DFT results

r2SCAN+rVV10 gives Hg3Nb2(SO4)F10 (space group Fdd2) a field gradient Vzz (Nb) of 8.25 ×10²¹ V/m², a field gradient's asymmetry (Nb) of 0.17, a quadrupole coupling size (Nb) of 63.8 MHz, a highest NQR line (Nb) of 10.6 MHz and a field gradient Vzz (S) of -2.48 ×10²¹ V/m².
r2SCAN meta-GGA gives Sr4InSn3 (space group Pmm2) a field gradient Vzz (In) of 4.82 ×10²¹ V/m², a field gradient's asymmetry (In) of 0.29, a quadrupole coupling size (In) of 89.9 MHz and a highest NQR line (In) of 14.9 MHz.
r2SCAN meta-GGA predicts that Ba5LaPd4 (space group C2/m) has a field gradient Vzz (La) of 2.56 ×10²¹ V/m², a field gradient's asymmetry (La) of 0.65, a quadrupole coupling size (La) of 12.8 MHz and a highest NQR line (La) of 2.61 MHz.
r2SCAN meta-GGA gives SnS2 (space group Fd-3m) a field gradient Vzz (Sn) of -1.36 ×10²¹ V/m², a field gradient's asymmetry (Sn) of 0.00, a field gradient Vzz (S) of -6.07 ×10²¹ V/m², a field gradient's asymmetry (S) of 0.00, a quadrupole coupling size (S) of 10.2 MHz and a highest NQR line (S) of 5.09 MHz.
r2SCAN+rVV10 predicts that Ca2SnP (space group Cmcm) has a field gradient Vzz (Sn) of -6.03 ×10²¹ V/m², a field gradient's asymmetry (Sn) of 0.28, a field gradient Vzz (P) of 1.90 ×10²¹ V/m² and a field gradient's asymmetry (P) of 0.73.
r2SCAN meta-GGA predicts that BaCrN3 (space group P21/m) has a field gradient Vzz (Ba) of 2.62 ×10²¹ V/m², a field gradient's asymmetry (Ba) of 0.34, a quadrupole coupling size (Ba) of 14.9 MHz, a highest NQR line (Ba) of 7.61 MHz, a field gradient Vzz (Cr) of 0.82 ×10²¹ V/m² and a field gradient's asymmetry (Cr) of 0.38.
r2SCAN meta-GGA predicts that Ca2Pd5Zn2Sb (space group P4/mbm) has a field gradient Vzz (Ca) of -1.42 ×10²¹ V/m², a field gradient's asymmetry (Ca) of 0.09, a quadrupole coupling size (Ca) of 1.41 MHz, a highest NQR line (Ca) of 0.301 MHz, a field gradient Vzz (Zn) of -6.50 ×10²¹ V/m² and a field gradient's asymmetry (Zn) of 0.24.
r2SCAN meta-GGA predicts that Nb3Fe8Al (space group R3m) has a field gradient Vzz (Al) of -0.08 ×10²¹ V/m², a field gradient's asymmetry (Al) of 0.00, a quadrupole coupling size (Al) of 0.300 MHz and a highest NQR line (Al) of 0.090 MHz.